InSCl (space group P2_1/c)
functional: r2SCAN+rVV10 shifted to the HSE06 gap
direct-transition absorption onset at α = 1 × 10⁴ cm⁻¹: 3.57 eV
calculated excess of the optical onset over the energy gap: 0.14 eV
direct-transition absorption onset at α = 10 × 10⁴ cm⁻¹: 4.36 eV
linear absorption coefficient (direct transitions, 589 nm): 0.00 per μm
ideal solar cell efficiency for a 0.5 μm thick absorber with direct absorption only: 1.0 %

BaSrAu (space group P3m1)
functional: r2SCAN+rVV10
NN Sr–Au separation: 3.13 Å
NN Ba–Au separation: 3.23 Å